- Cs2UO2Se2 [C2/m], at 300 K: r²SCAN+rVV10 frequency below which phonons contribute 50% of κ_L 35 cm-1, frequency below which phonons contribute 90% of κ_L 153 cm-1
- Mn₄RhS₈ [C2/m]: r2SCAN shear modulus μ 39 GPa, E 97 GPa
- LaSc₂N₃ [P2₁/m]: r2SCAN magnetic moment per atom 0.00 Bohr magnetons per atom
- Ti₅B₆ [Cmmm]: r2SCAN volume-specific absorption cross-section σ_abs/V of a small sphere in H₂O (400–700 nm) 12 μm²/μm³, volume-specific absorption cross-section σ_abs/V of a small sphere in H₂O (700–1350 nm) 6.6 μm²/μm³